Zn$_8$Ag$_3$Sc (P3m1); r²SCAN; volume of the conventional unit cell: 185.0 Å³; number of formula units Z: 1
Al$_8$N$_2$AsP$_3$Sb$_2$ (C2); GGA-PBEsol; volume of the conventional unit cell: 612.7 Å³; number of atoms in the cell: 32
AgAu$_5$ (P$\bar{6}$m2); r2SCAN+rVV10; volume of the conventional unit cell: 103.1 Å³; number of formula units Z: 1; volume per atom: 17.18 Å³
NiPdCo$_4$ (P$\bar{6}$m2); PET-OMat-S (machine-learned potential); volume of the conventional unit cell (6 atoms): 70.29 Å³
Cd$_2$Pb$_3$S$_5$ (R$\bar{3}$m); HSE; volume of the conventional unit cell (hexagonal axes): 716.5 Å³; number of atoms in the cell: 30
TiTaGe2Si2 (F222); r²SCAN; volume of the conventional unit cell (24 atoms): 361.3 Å³
Zn$_2$Cu$_7$Ca$_3$ (R$\bar{3}$m); N12; volume of the conventional unit cell (hexagonal axes, Z = 3): 591.0 Å³; volume per atom: 16.42 Å³
Cd$_6$K$_{12}$Te$_{11}$ (Cm); r2SCAN+rVV10; volume of the conventional unit cell (Z = 2): 2178 Å³; volume per atom: 37.55 Å³
CrGe (Pnma); r²SCAN; volume of the conventional unit cell (Z = 4): 121.3 Å³
VTaS$_4$ (C2/m); rVV10; volume of the conventional unit cell: 455.5 Å³; number of atoms in the cell: 24
In$_2$CuSe$_3$Br (Cm); r²SCAN; volume of the conventional unit cell (Z = 2): 393.7 Å³; volume per atom: 28.12 Å³
L11 AgPt; SevenNet-l3i5 (machine-learned potential); volume of the conventional unit cell (hexagonal axes, 6 atoms): 99.37 Å³; volume per atom: 16.56 Å³
GeSi2C2Sn (Cm); PET-OMAD-S (machine-learned potential); volume of the conventional unit cell: 180.0 Å³; number of formula units Z: 2
CoMg$_2$ (P6$_2$22); EAM (force field) (remark: doubtful: it relaxed to a cell whose proportions differ from the given one's by over 8%); volume of the conventional unit cell: 344.3 Å³; number of formula units Z: 6
In$_2$C (P2); r²SCAN; volume of the conventional unit cell: 1552 Å³; number of atoms in the cell: 72
SrLaCd (I4/mmm); r²SCAN; volume of the conventional unit cell: 453.0 Å³; number of formula units Z: 4; volume per atom: 37.75 Å³
MgNi2Al (P4/mmm); HSE; volume of the conventional unit cell (Z = 1): 51.12 Å³
ZnLiRbS$_2$ (C2/c); r²SCAN; volume of the conventional unit cell: 446.5 Å³; number of atoms in the cell: 20
Y3Sn7 (Cmmm); GGA-PBEsol; volume of the conventional unit cell (Z = 2): 501.7 Å³
Cd3Sb2P4 (P-43m); optB88-vdW; volume of the conventional unit cell: 248.4 Å³; number of atoms in the cell: 9; volume per atom: 27.59 Å³
GaAlO3 (R32); revPBE; volume of the conventional unit cell (hexagonal axes): 290.9 Å³; number of atoms in the cell: 30
BiSb$_4$S$_8$ (F$\bar{4}$3m); r2SCAN+rVV10; volume of the conventional unit cell (Z = 4): 1456 Å³
double perovskite DyBa$_2$SbO$_6$; r²SCAN; volume of the conventional unit cell: 600.8 Å³; number of atoms in the cell: 40
SnCdAu$_2$Li$_4$ (R3m); revPBE; volume of the conventional unit cell (hexagonal axes): 431.3 Å³; number of atoms in the cell: 24